DFT results

## ZrTeS (R3m)
HSE06 hybrid DFT results
computed electronic band gap: 0.20 eV

## Cu₁₁O₂₄Y₆ (No. 2)
r²SCAN+U results
mass density: 5.91 g/cc
decomposition energy ΔE_d (compound minus competing phases): 43 meV atom⁻¹

## AuGaSe₂ (No. 84), electrons
r²SCAN with spin–orbit coupling results
Seebeck coefficient at 600 K and a carrier concentration of 1e+18 cm⁻³: -569 uV/K
Seebeck coefficient at 600 K and a carrier concentration of 1e+19 cm⁻³: -374 uV/K
Seebeck coefficient at 600 K and a carrier concentration of 1e+20 cm⁻³: -196 uV/K
Seebeck coefficient at 600 K and a carrier concentration of 1e+21 cm⁻³: -79 uV/K

## AlGaO₈P₂ (No. 5)
r2SCAN meta-GGA results
Ga-projected ⟨ω_ph⟩: 252 cm⁻¹
Al-projected ⟨ω_ph⟩: 487 cm⁻¹
P-projected ⟨ω_ph⟩: 661 cm⁻¹
O-projected ⟨ω_ph⟩: 534 cm⁻¹

## AgNa₂NpO₆ (No. 12)
r²SCAN shifted to the HSE06 gap results
static index of refraction (electronic only): 2.37
high-frequency dielectric constant: 5.62
refractive index n (λ = 589 nm): 2.83
Δn(λ → ∞): 0.511
birefringence at 589 nm: 1.039
photon energy hν at the 1 per micron onset of direct absorption: 2.20 eV

## In₅SbSe₉ (No. 157)
DFT-LDA results
atomic volume: 25.1 A^3/atom

## Nb₂Ru₃V (No. 51), 99Ru Mössbauer spectrum
r2SCAN meta-GGA results
mean IS (vs. metallic Ru): 0.05 mm/s

## O₇P₂V (No. 2)
r²SCAN+U results
P–O nearest-neighbor distance: 1.50 Å
V–O nearest-neighbor distance: 1.84 Å

## AlBi₃S₆ (No. 36)
HSE06 hybrid DFT results
high-frequency dielectric constant: 10.1
refractive index n: 3.18
double refraction: 0.093
electronic zero-frequency reflectivity R(0): 0.272
high-frequency polarizability α_∞: 43.7 Å³ per formula unit

## Be₄MnSe₅ (No. 82)
r2SCAN meta-GGA results
electron DOS effective mass: 1.3 m_0
effective conduction band density of states (300 K): 3.7e+19 per cm³
energy of the next same-spin conduction band above the lowest conduction band: 0.12 eV
m_h: 1.2 m_0
valence band DOS mass: 2.5 m_0
valence band effective density of states N_v at 300 K: 1e+20 per cm³

## SrCa4O5 (C2/m), at 300 K
r2SCAN meta-GGA results
lattice thermal conductivity κ_L: 7.7 W/(m K)
phonon thermal conductivity of the isotopically pure crystal: 7.7 W/(m K)
lattice thermal conductivity at a grain size of 100 nm: 5.2 W/(m K)
phonon thermal diffusivity: 3.1 mm²/s
constant-volume heat capacity: 2.45 MJ/(m³ K)
mode-heat-capacity-weighted average anharmonic linewidth as a percentage of frequency: 1.9

## monoclinic hafnium oxide, Nb incorporated on the Hf sublattice (Nb_Hf)
r²SCAN with HSE06 band edges results
emission FWHM at 300 K for hole capture in charge state 0: 0.60 eV